Sc3Zr3RuTe2 in P-62m, no. 189; DFT-r2SCAN; N_3d(EF) of Sc in states/(eV·Sc atom): 0.87; N_4d(EF) of Zr in states/(eV·Zr atom): 1.21; N_4d(EF) of Ru in states/(eV·Ru atom): 0.61; N_5s(EF) of Te in states/(eV·Te atom): 0.006; N_5p(EF) of Te in states/(eV·Te atom): 0.074
Co2ZnAl3 in P4/mmm, no. 123; DFT-r2SCAN; N_3d(EF) of Co in states/(eV·Co atom): 0.27; N_3d(EF) of Zn in states/(eV·Zn atom): 0.011; N_3p(EF) of Al in states/(eV·Al atom): 0.15
Ba2InGa3Al4 in P-4m2, no. 115; DFT-r2SCAN; N_5d(EF) of Ba in states/(eV·Ba atom): 0.17; N_5s(EF) of In in states/(eV·In atom): 0.036; N_5p(EF) of In in states/(eV·In atom): 0.14; N_4s(EF) of Ga in states/(eV·Ga atom): 0.026; N_4p(EF) of Ga in states/(eV·Ga atom): 0.20; N_3p(EF) of Al in states/(eV·Al atom): 0.15
Sc6Fe2Zn in Immm, no. 71; DFT-r2SCAN; N_3d(EF) of Sc in states/(eV·Sc atom): 0.87; N_3d(EF) of Fe in states/(eV·Fe atom): 0.61; N_3d(EF) of Zn in states/(eV·Zn atom): 0.016
Ta4Nb5Ru in P4/mmm; DFT-r2SCAN; N_5d(EF) of Ta in states/(eV·Ta atom): 0.93; N_4d(EF) of Nb in states/(eV·Nb atom): 0.91; N_4d(EF) of Ru in states/(eV·Ru atom): 0.45
Zr2TeSe2 in Immm, no. 71; r2SCAN+rVV10; N_4d(EF) of Zr in states/(eV·Zr atom): 0.94; N_5s(EF) of Te in states/(eV·Te atom): 0.004; N_5p(EF) of Te in states/(eV·Te atom): 0.29; N_4p(EF) of Se in states/(eV·Se atom): 0.12
La6CoRuIn2 in Fm-3m, no. 225; DFT-r2SCAN; N_5d(EF) of La in states/(eV·La atom): 0.76; N_4f(EF) of La in states/(eV·La atom): 0.11; N_3d(EF) of Co in states/(eV·Co atom): 0.23; N_4d(EF) of Ru in states/(eV·Ru atom): 0.28; N_5s(EF) of In in states/(eV·In atom): 0.013; N_5p(EF) of In in states/(eV·In atom): 1.34
VCuAu2 in P4/mmm; DFT-r2SCAN; N_3d(EF) of V in states/(eV·V atom): 0.70; N_3d(EF) of Cu in states/(eV·Cu atom): 0.076; N_5d(EF) of Au in states/(eV·Au atom): 0.094
ScTi2Zn9 in R-3m; DFT-r2SCAN; N_3d(EF) of Sc in states/(eV·Sc atom): 0.72; N_3d(EF) of Ti in states/(eV·Ti atom): 0.83; N_3d(EF) of Zn in states/(eV·Zn atom): 0.008
CuGaAl2 in P4/mmm, no. 123; DFT-r2SCAN; N_3d(EF) of Cu in states/(eV·Cu atom): 0.073; N_4s(EF) of Ga in states/(eV·Ga atom): 0.10; N_4p(EF) of Ga in states/(eV·Ga atom): 0.20; N_3p(EF) of Al in states/(eV·Al atom): 0.25
BaVTe3 in Cmc2_1, no. 36; r2SCAN+rVV10; N_5d(EF) of Ba in states/(eV·Ba atom): 0.075; N_3d(EF) of V in states/(eV·V atom): 0.51; N_5s(EF) of Te in states/(eV·Te atom): 0.006; N_5p(EF) of Te in states/(eV·Te atom): 0.30
Fe4Ni5Pt in C2/m; DFT-r2SCAN; N_3d(EF) of Fe in states/(eV·Fe atom): 0.61; N_3d(EF) of Ni in states/(eV·Ni atom): 0.46; N_5d(EF) of Pt in states/(eV·Pt atom): 0.25
ZrNiZnIn in F-43m, no. 216; DFT-r2SCAN; N_4d(EF) of Zr in states/(eV·Zr atom): 0.61; N_3d(EF) of Ni in states/(eV·Ni atom): 0.42; N_3d(EF) of Zn in states/(eV·Zn atom): 0.007; N_5s(EF) of In in states/(eV·In atom): 0.017; N_5p(EF) of In in states/(eV·In atom): 0.19
HfAgAuZn in F-43m; DFT-r2SCAN; N_5d(EF) of Hf in states/(eV·Hf atom): 1.08; N_4d(EF) of Ag in states/(eV·Ag atom): 0.090; N_5d(EF) of Au in states/(eV·Au atom): 0.066; N_3d(EF) of Zn in states/(eV·Zn atom): 0.016
NiCuGa2 in Pnma, no. 62; DFT-r2SCAN; N_3d(EF) of Ni in states/(eV·Ni atom): 0.38; N_3d(EF) of Cu in states/(eV·Cu atom): 0.089; N_4s(EF) of Ga in states/(eV·Ga atom): 0.047; N_4p(EF) of Ga in states/(eV·Ga atom): 0.22
W3Pt11 in Amm2, no. 38; DFT-r2SCAN; N_5d(EF) of W in states/(eV·W atom): 0.83; N_5d(EF) of Pt in states/(eV·Pt atom): 0.50
AlZr6N4 in Cmcm, no. 63; DFT-r2SCAN; N_3p(EF) of Al in states/(eV·Al atom): 0.13; N_4d(EF) of Zr in states/(eV·Zr atom): 0.55; N_2p(EF) of N in states/(eV·N atom): 0.11
SrAg3In9 in C2/m; DFT-r2SCAN; N_4d(EF) of Sr in states/(eV·Sr atom): 0.31; N_4d(EF) of Ag in states/(eV·Ag atom): 0.054; N_5s(EF) of In in states/(eV·In atom): 0.15; N_5p(EF) of In in states/(eV·In atom): 0.29
Y5AlBi2 in Pbam, no. 55; r2SCAN+rVV10; N_4d(EF) of Y in states/(eV·Y atom): 0.71; N_3p(EF) of Al in states/(eV·Al atom): 0.18; N_6s(EF) of Bi in states/(eV·Bi atom): 0.004; N_6p(EF) of Bi in states/(eV·Bi atom): 0.050
FeSbTe in Pmn21; DFT-r2SCAN; N_3d(EF) of Fe in states/(eV·Fe atom): 0.22; N_5s(EF) of Sb in states/(eV·Sb atom): 0.016; N_5p(EF) of Sb in states/(eV·Sb atom): 0.057; N_5s(EF) of Te in states/(eV·Te atom): 0.013; N_5p(EF) of Te in states/(eV·Te atom): 0.070
Fe3Co5 in Amm2, no. 38; DFT-r2SCAN; N_3d(EF) of Fe in states/(eV·Fe atom): 0.46; N_3d(EF) of Co in states/(eV·Co atom): 0.63
Ba2AuIn in P21/m; DFT-r2SCAN; N_5d(EF) of Ba in states/(eV·Ba atom): 0.37; N_5d(EF) of Au in states/(eV·Au atom): 0.026; N_5s(EF) of In in states/(eV·In atom): 0.020; N_5p(EF) of In in states/(eV·In atom): 0.37
Cu5Ag4 in I4/mmm, no. 139; DFT-r2SCAN; N_3d(EF) of Cu in states/(eV·Cu atom): 0.095; N_4d(EF) of Ag in states/(eV·Ag atom): 0.042
HfTa4Nb2 in Ama2, no. 40; DFT-r2SCAN; N_5d(EF) of Hf in states/(eV·Hf atom): 0.47; N_5d(EF) of Ta in states/(eV·Ta atom): 0.60; N_4d(EF) of Nb in states/(eV·Nb atom): 0.44
DyNiGe3 in Cmmm, no. 65; DFT-r2SCAN; N_5d(EF) of Dy in states/(eV·Dy atom): 0.41; N_3d(EF) of Ni in states/(eV·Ni atom): 0.28; N_4s(EF) of Ge in states/(eV·Ge atom): 0.021; N_4p(EF) of Ge in states/(eV·Ge atom): 0.14
La4NiRh2 in Fdd2, no. 43; DFT-r2SCAN; N_5d(EF) of La in states/(eV·La atom): 0.65; N_4f(EF) of La in states/(eV·La atom): 0.073; N_3d(EF) of Ni in states/(eV·Ni atom): 0.18; N_4d(EF) of Rh in states/(eV·Rh atom): 0.17
AgAu6Bi in P4/mmm, no. 123; DFT-r2SCAN; N_4d(EF) of Ag in states/(eV·Ag atom): 0.051; N_5d(EF) of Au in states/(eV·Au atom): 0.086; N_6s(EF) of Bi in states/(eV·Bi atom): 0.023; N_6p(EF) of Bi in states/(eV·Bi atom): 0.60
Nb3Mn4Al in P4/mmm, no. 123; DFT-r2SCAN; N_4d(EF) of Nb in states/(eV·Nb atom): 0.41; N_3d(EF) of Mn in states/(eV·Mn atom): 0.34; N_3p(EF) of Al in states/(eV·Al atom): 0.21
TiAg4Zn5 in P4/mmm; DFT-r2SCAN; N_3d(EF) of Ti in states/(eV·Ti atom): 0.89; N_4d(EF) of Ag in states/(eV·Ag atom): 0.035; N_3d(EF) of Zn in states/(eV·Zn atom): 0.006
Ni5Cu in P4/mmm, no. 123; DFT-r2SCAN; N_3d(EF) of Ni in states/(eV·Ni atom): 1.19; N_3d(EF) of Cu in states/(eV·Cu atom): 0.23
Ca3Ni2Si3 in Cmcm; DFT-r2SCAN; N_3d(EF) of Ca in states/(eV·Ca atom): 0.43; N_3d(EF) of Ni in states/(eV·Ni atom): 0.50; N_3p(EF) of Si in states/(eV·Si atom): 0.58
Y2Ir7B3 in P6/mmm, no. 191; DFT-r2SCAN; N_4d(EF) of Y in states/(eV·Y atom): 0.32; N_5d(EF) of Ir in states/(eV·Ir atom): 0.57; N_2p(EF) of B in states/(eV·B atom): 0.14